compound	symmetry	theory	v<sub>F</sub>,rms [×10⁶ m/s]	logarithmic average phonon frequency ω<sub>log</sub> [meV]	root-mean-square phonon energy ħω_2 weighted by electron–phonon coupling [meV]	product λ⟨ω²⟩ of electron-phonon coupling strength and mean-square phonon energy [meV²]	phonon energy ħω where cumulative λ(ω) reaches λ/2 [meV]	highest phonon energy ħω_max [meV]
IrNdSi<sub>3</sub>	I4mm, tetragonal	r²SCAN	0.64	21	27	320	18	55
SnZn<sub>5</sub>Nd<sub>2</sub>	Cmcm, orthorhombic	r²SCAN	0.42	11	13	74	11	27